DFT results

Within r2SCAN, hexagonal Y2PdSi3 (No. 191) is found to have a shear modulus of 69.6 GPa, a Young's modulus of 172 GPa, a Poisson ratio of 0.24, a density of 5.24 g/cm³, a hydrostatic bulk modulus of 105 GPa and a universal anisotropy index of 0.26.